First-principles data

Q: What does PBEsol give for In3GaSeS3 (#6) (remark: doubtful: it relaxed to a cell whose proportions differ from the given one's by over 8%)?
A: The unit cell volume is 182.9 Å³, the number of formula units Z is 1 and the volume per atom is 22.87 Å³.

Q: What does PBEsol give for thorium oxytelluride (#129)?
A: The unit cell volume is 126.1 Å³ and the number of formula units Z is 2.

Q: What does PBEsol+D3 give for B1 strontium telluride?
A: The unit cell volume (8 atoms) is 283.0 Å³.

Task: estimate the PBE result for WTa3O8 (#65).
Answer: unit cell volume (24 atoms) 284.3 Å³

Task: estimate the r2SCAN result for KCoO2 (#129).
Answer: unit cell volume (Z = 2) 113.4 Å³

Task: estimate the r2SCAN result for VInF3 (C2/m).
Answer: unit cell volume 362.1 Å³ and number of atoms in the cell 20

Task: estimate the r2SCAN+D3(BJ) result for zirconium tetrachloride (#13).
Answer: unit cell volume (10 atoms) 272.7 Å³

Q: What does r2SCAN+rVV10 give for TiSnPtS6 (#8)?
A: The unit cell volume is 369.8 Å³ and the number of atoms in the cell is 18.